Calculated properties

## K2Sb2STe2Se (space group P1)
r²SCAN+SOC results
energy of formation: -0.7 eV per atom

## W-Ta-Pd compound WTaPd4 (space group P4/mmm)
HSE06 hybrid DFT results
remark: doubtful: it includes the strain energy of another functional's geometry
energy of formation: -0.2 eV per atom

## ordered Hf0.5Zr0.5B2 (space group P6/mmm), m/n superlattice, m = 2, n = 2
r2SCAN meta-GGA results
energy of formation: -1.1 eV per atom

## Ti2Ru3BiSb (space group R3m), 1 + 1 superlattice
MACE-MPA-0 (machine-learned potential) results
energy of formation: -0.4 eV per atom

## Y3VO6 (space group R-3)
r²SCAN+U results
energy of formation: -3.6 eV per atom

## Pb5SSe3Te (space group R3m)
PET-OMat-S (machine-learned potential) results
energy of formation: -0.5 eV per atom

## V3MgCu4KO13 (space group P21/m)
r2SCAN meta-GGA results
energy of formation: -2.0 eV per atom

## BaThN2 (space group P63/mmc)
r2SCAN meta-GGA results
energy of formation: -1.4 eV per atom

## K2TlInBr6 (potassium thallium indium bromide) (space group R3)
r²SCAN+rVV10 results
energy of formation: -1.4 eV per atom

## SrCaY4O8 (strontium calcium yttrium oxide) (space group F-43m)
r2SCAN meta-GGA results
energy of formation: -3.7 eV per atom

## BaTe4O9 (space group C2/c)
PBE+D3 results
energy of formation: -1.4 eV per atom

## C3H4N4O (space group P21/c)
r²SCAN+rVV10 results
energy of formation: -0.3 eV per atom

## Mo3C (molybdenum carbide) (space group Pnma)
PET-OMat-S (machine-learned potential) results
energy of formation: 0.0 eV per atom

## CuPt-ordered Ga0.5Al0.5As
r2SCAN meta-GGA results
energy of formation: -0.5 eV per atom

## Rb2MgPu2Se6 (rubidium magnesium plutonium selenide) (space group C2/m)
r²SCAN+rVV10 results
energy of formation: -1.6 eV per atom

## sarcopside-type nickel(II) phosphate (space group P21/c)
r²SCAN+U results
energy of formation: -2.0 eV per atom

## K2NiCrSe4 (potassium nickel chromium selenide) (space group Fddd)
r²SCAN+rVV10 results
energy of formation: -0.8 eV per atom

## Y-Ti-Pt compound YTi2Pt9 (space group P4/mmm)
r2SCAN meta-GGA results
energy of formation: -1.0 eV per atom

## AcThTe6 (actinium thorium telluride) (space group Amm2)
r²SCAN+rVV10 results
energy of formation: -1.2 eV per atom

## Cu3Au13 (space group Amm2)
r2SCAN meta-GGA results
energy of formation: 0.0 eV per atom

## Ir-Pt-Zn-Ga compound IrPtZnGa (space group Pmmm)
r2SCAN meta-GGA results
energy of formation: -0.5 eV per atom

## ScCuSe2 (space group R-3m)
optPBE-vdW results
energy of formation: -1.1 eV per atom

## stillwellite-type PrGeBO5 (space group P31)
HSE06 hybrid DFT results
energy of formation: -2.6 eV per atom

## CuAlTe2 (copper aluminum telluride) (space group R-3m)
GGA-PBEsol results
energy of formation: -0.1 eV per atom

## SrTiH4 (strontium titanium hydride) (space group R-3m)
optB88-vdW results
energy of formation: -0.4 eV per atom

## BaTa2O11As2 (space group R-3m)
r2SCAN meta-GGA results
energy of formation: -2.4 eV per atom

## Pt2B (platinum boride) (space group Pa-3)
r2SCAN meta-GGA results
energy of formation: -0.2 eV per atom

## BaCaAuN (barium calcium gold nitride) (space group Cmcm)
r2SCAN meta-GGA results
energy of formation: -0.8 eV per atom

## AgBi2IrO6 (silver bismuth iridium oxide) (space group R3)
r2SCAN meta-GGA results
energy of formation: -0.9 eV per atom

## rhombohedral LAO (space group R-3c)
r²SCAN+D4 results
energy of formation: -3.7 eV per atom
expt.: formation enthalpy = -1801.6 kJ/mol (perovskite, 298 K)

## V2Mo2C3 (vanadium molybdenum carbide) (space group C2/m)
GGA-PBEsol results
energy of formation: -0.4 eV per atom

## CaMoO4 (space group I41/amd)
r²SCAN+rVV10 results
energy of formation: -2.7 eV per atom
expt.: CaMoO4 (tetragonal, I41/a): formation enthalpy = -1546 kJ/mol (298 K)